r2SCAN with spin–orbit coupling predicts that BaCa2MgSe4 in Cmcm has a valence spin splitting of 0.00 meV, a valence spin splitting coefficient α of 0.00 eV Å, a conduction spin splitting of 0.00 meV and a conduction spin splitting coefficient α of 0.00 eV Å.
r2SCAN with spin–orbit coupling gives Na5TcO6 in C2/m a valence spin splitting of 0.00 meV, a valence spin splitting coefficient α of 0.00 eV Å, a conduction spin splitting of 0.00 meV and a conduction spin splitting coefficient α of 0.00 eV Å.
r2SCAN with spin–orbit coupling predicts that KYO2 in P63/mmc has a valence spin splitting of 0.00 meV, a valence spin splitting coefficient α of 0.00 eV Å, a conduction spin splitting of 0.00 meV and a conduction spin splitting coefficient α of 0.00 eV Å.
r2SCAN with spin–orbit coupling gives Fr2KLaBr6 in Fm-3m a valence spin splitting of 0.00 meV, a valence spin splitting coefficient α of 0.00 eV Å, a conduction spin splitting of 0.00 meV and a conduction spin splitting coefficient α of 0.00 eV Å.